According to r2SCAN, Os2MnSi (Fm-3m) has a total magnetic moment per atom of 0.0 μB per atom. At the r2SCAN level, GaSiTi (Cmcm) (external pressure of 12 GPa) shows a calculated bandgap of 0.0 eV. According to HSE06, a native F interstitial in F₆SnZn (R3̄) has an E(+/0) - E_VBM of 0.96 eV, an E_CBM - E(+/0) of 5.40 eV, an E(0/-) - E_VBM of 2.28 eV and an E_CBM - E(0/-) of 4.08 eV. According to r²SCAN+rVV10 with HSE06 band edges, Ir(111) on CaO(001) (rock salt structure) has a φBn of 3.29 eV. According to r²SCAN+U, Li2CrVO4 (C2/m) (at 600 K) has a median mean free path Λ of thermal energy carriers of 6.4 nm, a median speed of heat-carrying phonons of 4.5 km s⁻¹ and a median heat-carrier lifetime of 1.4 ps. At the r2SCAN level, Ag₃Zn₂ (Immm) shows an unscreened Drude ħω_p of 8.87 eV, a lowest unscreened intraband plasma energy over electric-field directions of 7.46 eV, a plasmonic figure of merit −ε′/ε″ at 633 nm of 2.5, a solar-weighted absorptance of an optically thick sample of 15 %, a visible light transmittance of a 10 nm film of 39 % and a width of the energy range where the principal components of Re ε differ in sign of 0.00 eV. At the r²SCAN + SOC level, CrLa₂O₂Se₂ (P1̄) shows a MAE per unit volume of 0.20 MJ/m³ and an E_MAE of 0.17 meV per magnetic atom. At the r2SCAN level, La2Ni2Al (Cmmm) shows a real dielectric function ε1(633 nm) of -3.1 and an imaginary part of the dielectric function at 633 nm of 22. At the r2SCAN level, CuPd₄V (Pmmm) shows a main component Vzz of the EFG tensor at V of 3.53 ×10²¹ V/m², a ηQ(V) of 0.17, a size of the V NMR quadrupolar coupling CQ of 4.44 MHz, a position of the highest-frequency peak in the vanadium NQR spectrum of 0.949 MHz, a main component Vzz of the EFG tensor at Cu of -0.82 ×10²¹ V/m² and a ηQ(Cu) of 0.68. At the MS-B86bl level, As₂La₂O₂PdZn (P4̄m2) (+1.6% uniaxial strain parallel to [100]) shows a calculated bandgap of 0.0 eV. At the r2SCAN level, CuInLa₂S₅ (Cmc2₁) shows a pressure derivative of the band gap of 28.2 meV/GPa, a calculated band-gap deformation potential dE_g/d ln V of -2.36 eV, a calculated volume deformation potential of the minimum direct band gap of -2.36 eV and a bulk modulus B of 83.4 GPa. According to PET-MAD-S 1.6 (machine-learned potential), Ag₂MgSr₃ (P4/mmm) has a ΔHf of -0.2 eV/atom. According to r2SCAN, CrErHO₅ (P2₁/c) has a hole mass 9° off the ab-plane normal of 2.8 m_e, a mh* along b of 3.9 m_e and a mh* (9° from a) of 14 m_e. At the TM level, TaVNi6 (Pmm2) (1 + 1 superlattice) (remark: doubtful: it includes the strain energy of another functional's geometry) shows a ΔHf of -0.3 eV/atom. According to r2SCAN, DyMg₃ (Fm3̄m) has an average Bader volume of Dy of 27.6 Å^3 and an average Bader volume of Mg of 23.1 Å^3. At the HSE06 level, Cr₃Se₄ (P3̄m1) shows a calculated bandgap of 0.0 eV.